Compound, Space group, Case, Method, Remark, Magnetization M [μB per atom]
Fe5VZr4, P4/mmm, -, DFT-r2SCAN, -, 0.27
Al2FeIr2PdTi2, P-4m2, "biaxially strained by +2% in the (001) plane, cell otherwise fixed", MN15-L, doubtful, 0.15
NiPt8, I4/mmm, -, DFT-PBEsol, doubtful, 0.22
Ce2K3PaTe6, C2/m, -, r2SCAN+rVV10, -, 0.33
NaFeInF6, P42nm, -, r2SCAN+U, -, 0.00
CuGaAlO4, P4122, -, r2SCAN+U, -, 0.00
Rh3Sb, Pm-3m, -, DFT-r2SCAN, -, 0.00
Cu3Ni12Zn, P4/mmm, -, DFT-r2SCAN, -, 0.41